## In3GaSb2As2 in #38
optPBE-vdW results
cell volume V: 537.4 Å³
number of formula units Z: 2

## Fe4Ni3Cu in #139
r2SCAN meta-GGA results
unit cell volume (Z = 2): 180.8 Å³